DFT results

DFT-r2SCAN predicts that PtAgAu6 (P4/mmm) has an interband ε_2 at 3 eV of 8.1 and an interband ε_2 at 5 eV of 5.3.
r²SCAN+SOC predicts that LaAg3Se3 (R-3, #148) has a thermopower S (undoped, a direction, 900 K) of -526 uV/K and a Seebeck tensor component S_cc at 900 K without doping of -556 uV/K.
DFT-r2SCAN predicts that ZrW2O8 (Pmn2_1, #31) has a Zr 4d orbital occupancy per atom of 1.6, a barycentre of the filled part of the Zr 4d band referenced to the valence band edge E_v of -3.26 eV, a W 5d orbital occupancy per atom of 3.1, a barycentre of the filled part of the W 5d band referenced to the valence band edge E_v of -3.62 eV, an O 2p orbital occupancy per atom of 4.8 and a barycentre of the filled part of the O 2p band referenced to the valence band edge E_v of -2.06 eV.
DFT-r2SCAN gives TiTa2Nb2 (R-3m, #166) a width of the photon-energy interval showing hyperbolic behaviour of 0.00 eV, a C* (CIE L*C*h) of 7, a CIE L* of 74, an a* (CIE 1976 L*a*b*) of 7, a colour coordinate b* of -2 and a smallest principal plasma frequency ħω_p of 5.10 eV.
DFT-r2SCAN predicts that La2O2(SO4) (C2/c) has a m_h* (∥ b) of 1.8 m₀, a hole mass parallel to the c-axis of 2.8 m₀ and an effective hole mass m_h along the reciprocal axis a* of 40 m₀.
r²SCAN shifted to the HSE06 gap gives KLuMo2O8 (Pbcn, #60) a refractive index at 589 nm for light polarized along a of 2.01, a refractive index along the b axis at 589 nm of 2.01 and a refractive index along the c axis at 589 nm of 2.00.
DFT-HSE06 predicts that Al5N4P (Imm2, #44) has a volume per atom of 12 Å3/atom.
DFT-r2SCAN gives CaRh4P3 (P4/mmm, #123) an interband ε_2 at 3 eV of 10 and an interband ε_2 at 5 eV of 8.9.
r²SCAN+rVV10 predicts that UOBr (R-3m, #166) has an interband ε_2 at 0.5 eV of 6.6, an interband ε_2 at 0.75 eV of 4.8, an interband ε_2 at 1 eV of 3.9, an interband ε_2 at 1.25 eV of 3.2, an interband ε_2 at 1.5 eV of 4.6 and an interband ε_2 at 2 eV of 4.5.
DFT-r2SCAN gives chalcopyrite CaGeN2 a volume per atom of 13 Å3/atom.
DFT-r2SCAN predicts that YO2 (P-1) has a shear modulus G of 58.2 GPa, a Young's modulus E of 152 GPa, a transverse contraction ratio of 0.31, a crystallographic density D_x of 4.95 g cm⁻³, a modulus of hydrostatic compression of 130 GPa and a Ranganathan–Ostoja-Starzewski anisotropy index of 0.88.
r²SCAN+rVV10 predicts that monolayer TiS3 on NiAl(110) has an unrelaxed W_sep of 0.833 J/m2, a sheet-to-surface distance of 2.51 Å, a contact work function of 4.88 eV and a vacuum level (VL) shift due to the added sheet of -0.00924 eV.